Computed values

| Compound | Space group | Functional | Remark | Result |
|---|---|---|---|---|
| ZnIrAsO6 | P-31c | DFT-r2SCAN | - | u_rms of O along c at 298 K 0.075 Å; root mean square atomic displacement (O, ⊥ c, 298 K) 0.072 Å |
| TbDyO₂(CN₂) | P3m1, no. 156 | DFT-r2SCAN | 4f levels left out | energy above the hull (EAH) 0.0 meV/atom; mass density 6.68 g/cm3 |